{"formula": "Ti6Fe4ZnIn", "sg": "I4/mmm", "xc": "GGA-PBEsol", "unit cell volume (24 atoms) [Å³]": 332.9}
{"formula": "Pb2GaNbO6", "sg": "P4/mmm", "xc": "BEEF-vdW", "volume of the unit cell [Å³]": 131.1, "number of formula units Z": 1, "volume per atom [Å³]": 13.11}
{"formula": "CaScCu₂Ge₂", "sg": "P3̄m1, #164", "xc": "GGA-PBEsol", "unit cell volume (6 atoms) [Å³]": 106.4}
{"formula": "BaIr₂In₉", "sg": "P6/mmm, #191", "xc": "r²SCAN", "volume of the conventional unit cell [Å³]": 298.4, "number of formula units Z": 1, "volume per atom [Å³]": 24.87}
{"formula": "AlH3", "sg": "Pnnm", "xc": "GGA-PBEsol", "conventional cell volume (Z = 6) [Å³]": 229.5}
{"formula": "B2 ScRh", "sg": "Pm-3m", "xc": "r²SCAN", "unit cell volume [Å³]": 33.08, "number of atoms in the cell": 2}
{"formula": "hexagonal gallium(III) nitride", "xc": "HSE", "unit cell volume [Å³]": 45.48, "number of formula units Z": 2, "volume per atom [Å³]": 11.37}
{"formula": "Sm₂MgPdO₆", "sg": "P2₁/c, #14", "xc": "GGA-PBE", "unit cell volume [Å³]": 242.6, "number of formula units Z": 2}
{"formula": "PtAl₅", "sg": "P3̄m1, #164", "xc": "EAM (force field)", "remark": "doubtful: it relaxed to a cell whose proportions differ from the given one's by over 8%", "volume of the unit cell (6 atoms) [Å³]": 95.66}
{"formula": "Ta₃In₂S₆", "sg": "R32, #155", "xc": "HSE", "remark": "doubtful: it relaxed to a cell whose proportions differ from the given one's by over 8%", "conventional cell volume (hexagonal axes) [Å³]": 751.9, "number of formula units Z": 3, "volume per atom [Å³]": 22.79}
{"formula": "Ba₂SrNa", "sg": "P4mm, #99", "xc": "PET-MAD-S 1.6 (machine-learned potential)", "unit-cell volume (Z = 1) [Å³]": 224.4, "volume per atom [Å³]": 56.09}
{"formula": "Hf₂Pt₃", "sg": "Cmcm, #63", "xc": "SOGGA", "volume of the conventional unit cell (Z = 4) [Å³]": 340.0, "volume per atom [Å³]": 17.00}